Computed values

formula; symmetry; method; result
Sr2Pd6SnB; R-3m, #166; r²SCAN; "energy above the convex hull 11 meV/atom; cohesive energy per atom 4.38 eV atom⁻¹; N(EF) 0.39 per eV per atom; Sommerfeld parameter γ from the bare DOS at EF 9.2 mJ/(mol K²); density ρ 8.01 g/cm³; SOC-corrected formation energy -0.616 eV atom⁻¹"
La2TeO6; P2_12_12_1, #19; r²SCAN; "phonon entropy Sph(50 K) 15.3 J/(mol K); phonon entropy Sph(100 K) 54.0 J/(mol K); phonon entropy Sph(200 K) 130.5 J/(mol K); phonon entropy Sph(298 K) 194.4 J/(mol K); phonon entropy Sph(600 K) 331.2 J/(mol K); phonon entropy Sph(1000 K) 441.0 J/(mol K)"
RhZn8; I4/mmm, #139; r²SCAN; "energy above the convex hull 55 meV/atom; cohesive energy per atom 2.06 eV atom⁻¹; N(EF) 0.25 per eV per atom; Sommerfeld parameter γ from the bare DOS at EF 5.22 mJ/(mol K²); density ρ 8.40 g/cm³"
MgPt7Sb2P2; I4/mmm, #139; r²SCAN; "energy above the convex hull 7 meV/atom; cohesive energy per atom 5.05 eV atom⁻¹; N(EF) 0.45 per eV per atom; Sommerfeld parameter γ from the bare DOS at EF 12.7 mJ/(mol K²); density ρ 12.85 g/cm³; SOC-corrected formation energy -0.578 eV atom⁻¹"
Ba2AgGa; P2_1/m, #11; r²SCAN; "energy above the convex hull 37 meV/atom; cohesive energy per atom 2.79 eV atom⁻¹; N(EF) 0.35 per eV per atom; Sommerfeld parameter γ from the bare DOS at EF 3.28 mJ/(mol K²); density ρ 5.27 g/cm³"
cation-ordered rock-salt Li3NbO4; -; r²SCAN; "ρ(300 K) 3.89 g/cm³; bulk modulus K0 in the static approximation 104 GPa; bulk modulus at 0 K 98 GPa; bulk modulus at 300 K 94 GPa; heat capacity Cp at 300 K 156.0 J/(mol K); specific heat capacity at 300 K 0.878 J g⁻¹ K⁻¹"
Fe2ZrO5; Cmcm; r2SCAN+U; "CV at 50 K 17.6 J/(mol K); CV at 100 K 58.4 J/(mol K); CV at 200 K 121.6 J/(mol K); CV at 298 K 153.6 J/(mol K); CV at 600 K 185.6 J/(mol K); CV at 1000 K 194.4 J/(mol K)"
Ba2HfZrO6; Fm-3m; r²SCAN; "CV at 50 K 50 J/(mol K); CV at 100 K 112 J/(mol K); CV at 200 K 178 J/(mol K); CV at 298 K 208 J/(mol K); CV at 600 K 237 J/(mol K); CV at 1000 K 245 J/(mol K)"
BaCu7Zn5; Imm2, #44; r²SCAN; "energy above the convex hull 114 meV/atom; cohesive energy per atom 2.84 eV atom⁻¹; N(EF) 0.41 per eV per atom; Sommerfeld parameter γ from the bare DOS at EF 12.6 mJ/(mol K²); density ρ 7.64 g/cm³"
LiSmGe2; Pnma, #62; r²SCAN; "energy above the convex hull 0.0 meV/atom; N(EF) 0.31 per eV per atom; Sommerfeld parameter γ from the bare DOS at EF 2.96 mJ/(mol K²); density ρ 6.25 g/cm³"
Ag2Br2Cl; C2/c; r2SCAN+rVV10; "energy above the convex hull 10 meV/atom; cohesive energy per atom 2.58 eV atom⁻¹; N(EF) 0.78 per eV per atom; Sommerfeld parameter γ from the bare DOS at EF 9.25 mJ/(mol K²); density ρ 5.62 g/cm³"
Sr2RuPt3Si4; P-4m2, #115; PBEsol+DMFT; electronic specific heat coefficient 11.32 mJ/(mol K²)